PBEsol+DMFT predicts that Ti4Ta3VN4 (space group I4mm, No. 107) has an electronic specific heat coefficient Cel/T of 16.80 mJ/(mol K²). r2SCAN gives La2Ti4O11 (space group C2/c, No. 15) a S_vib at 50 K of 20 J/(mol K), a S_vib at 100 K of 78 J/(mol K), a S_vib at 200 K of 209 J/(mol K), a S_vib at 298 K of 325 J/(mol K), a S_vib at 600 K of 576 J/(mol K) and a S_vib at 1000 K of 784 J/(mol K). r2SCAN predicts that PdCu3Zn4 (space group I4/mmm, No. 139) has a ΔE_hull of 11 meV/atom, a crystal binding energy relative to isolated atoms of 2.93 eV/atom, a total density of states (TDOS) at EF of 0.24 per eV per atom, an unrenormalised electronic heat capacity coefficient of 4.56 mJ/(mol K²) and a density of 9.00 g/cc. PBEsol+DMFT gives a sheet of FeCoTe4 (space group P2/m) (1 layer) an electronic specific heat coefficient Cel/T of 43.506 mJ/(mol K²). r2SCAN gives Hf2Zr3In3 (space group Immm, No. 71) a ΔE_hull of 5 meV/atom, a crystal binding energy relative to isolated atoms of 4.95 eV/atom, a total density of states (TDOS) at EF of 0.70 per eV per atom, an unrenormalised electronic heat capacity coefficient of 13.28 mJ/(mol K²), a density of 9.17 g/cc and an E_form (SOC) of -0.330 eV/atom. PBEsol+DMFT gives IrCo2Ni2 (space group P4/n, No. 85) (2 + 2 superlattice) an electronic specific heat coefficient Cel/T of 32.775 mJ/(mol K²). r2SCAN predicts that Nb6MnFe (space group I4/mmm, No. 139) has a ΔE_hull of 73 meV/atom, a crystal binding energy relative to isolated atoms of 5.76 eV/atom, a total density of states (TDOS) at EF of 0.90 per eV per atom, an unrenormalised electronic heat capacity coefficient of 17.04 mJ/(mol K²) and a density of 8.33 g/cc. r2SCAN predicts that Ba5SrO6 (space group C2/m, No. 12) has a S_vib at 50 K of 52 J/(mol K), a S_vib at 100 K of 151 J/(mol K), a S_vib at 200 K of 311 J/(mol K), a S_vib at 298 K of 419 J/(mol K), a S_vib at 600 K of 620 J/(mol K) and a S_vib at 1000 K of 772 J/(mol K).